At the r2SCAN+U+rVV10 level, CuSiF6·4H2O (P21/c, No. 14) shows a net moment of 0.1 μB per atom.